PET-OMAD-S (machine-learned potential) predicts that LaB6 (space group Pm-3m) has a unit cell volume of 72.30 Å³ and a number of atoms in the cell of 7.

PBEsol predicts that RaPdP (space group P2_1/c, monoclinic) has a unit cell volume (12 atoms) of 307.0 Å³.

r2SCAN gives PtSSe (space group I2_12_12_1, orthorhombic) a unit cell volume of 253.6 Å³ and a number of formula units Z of 4.

WC gives SnB2O3F2 (space group P31m, trigonal) a unit cell volume (8 atoms) of 82.30 Å³ and a volume per atom of 10.29 Å³.